Q: What does DFT (r2SCAN) give for Ta$_{2}$V$_{3}$Si [#194] (remark: metallic, and in good metals electrons carry most of the heat)?
A: The electronic part of the thermal conductivity at 300 K derived from the electrical resistivity via the W–F law is 9.9 W/(m K), the bulk-to-shear modulus ratio is 2.72, the longitudinal sound velocity is 5.47 km s⁻¹, the shear wave velocity is 2.71 km s⁻¹, the average sound velocity is 3.05 km s⁻¹, the Debye temperature is 372 K and the amorphous limit of the lattice thermal conductivity is 1.0 W/(m K).

Q: What does DFT (r2SCAN) give for Zr4O6(OH)4·H2O [C2/c]?
A: The G is 51 GPa and the Young modulus is 127 GPa.